VSb(PO4)2 in P21/m by r²SCAN+SOC -> V orbital moment for magnetization along the b axis -0.045 μB